Computed values

1. Mg4SnGe [P4/mmm, No. 123]: DFT-r2SCAN C11 106 GPa, C12 19.4 GPa, C13 23.9 GPa, C33 104 GPa, C44 42.7 GPa, C66 40.2 GPa